Calculated properties

Y<sub>4</sub>N<sub>2</sub>SeS<sub>2</sub> (space group C2/m) (at T = 600 K) was studied in DFT-r2SCAN, where its percentage ratio of third-order to harmonic forces under classical thermal sampling equals 21, its percent 4-phonon contribution to τ⁻¹ of heat-carrying phonons equals 16 and its tunnelling contribution as a percentage of thermal conductivity equals 6.